Simulation summary

Bi1 C2 Sc4 Zn1 in P-6m2 by DFT (PBEsol) → unit cell volume (8 atoms) 140.6 Å³
HfNbIn in I4mm by DFT (PBEsol) → volume of the unit cell (Z = 2) 119.5 Å³, volume per atom 19.91 Å³
Hf1 Se4 in P4/mcc by PET-OMAD-S (machine-learned potential) → conventional cell volume 236.4 Å³, number of atoms in the cell 10
As2STeSe in P2/m by rVV10 → unit cell volume (Z = 2) 250.7 Å³